GeSiO4 [I41md] by MACE-MPA-0 (machine-learned potential) -> volume of the unit cell 213.1 Å³, number of formula units Z 4
Be2Sn2PbCdSe6 [Pm] by DFT-PBEsol -> volume of the conventional unit cell (12 atoms) 305.1 Å³, volume per atom 25.43 Å³
UB6O12 [R-3] by r2SCAN+rVV10 -> volume of the conventional unit cell (hexagonal axes, Z = 3) 767.8 Å³, volume per atom 13.47 Å³
Y4LaN5 [R-3m] by DFT (r2SCAN) -> unit-cell volume (hexagonal axes) 462.2 Å³, number of formula units Z 3
Nb2ScRbO6 [I-42m] by MACE-MPA-0 (machine-learned potential) -> volume of the conventional unit cell 255.7 Å³, number of atoms in the cell 20, volume per atom 12.79 Å³
Sr2MnTaO6 [I4/m] by DFT (r2SCAN) -> volume of the unit cell 249.6 Å³, number of atoms in the cell 20, volume per atom 12.48 Å³
rock-salt BaTe [Fm-3m] by vdW-DF3-opt2 -> volume of the conventional unit cell 340.4 Å³, number of formula units Z 4
SnCu3 [P63/mmc] by DFT-PBE -> cell volume 120.6 Å³, number of atoms in the cell 8
Pt2VTa [Fmmm] by DFT-PBEsol -> cell volume V (Z = 4) 237.5 Å³
LaIBr2 [Cmc21] by r2SCAN+D3(BJ) -> volume of the unit cell (Z = 4) 554.6 Å³
NbGeAs [P4/nmm] by DFT (r2SCAN) -> cell volume V (Z = 2) 102.1 Å³, volume per atom 17.02 Å³
SnGe [I-4m2] by GFN1-xTB (tight binding) -> unit cell volume 80.06 Å³, number of formula units Z 2